r2SCAN gives NbGdO₄ (P2/c) a mean spins with what they induce (Gd) of 7 μB.
r2SCAN predicts that Sr2FeRhO6 (R-3) has a mean spins with what they induce (Fe) of 6.95 μB.
r²SCAN+U gives MnPb₂NaF₁₁ (C2/m) a mean spins with what they induce (Mn) of 5 μB.
r2SCAN gives PdCuO₂ (Pmmm) a mean spins with what they induce (Cu) of 0.76 μB.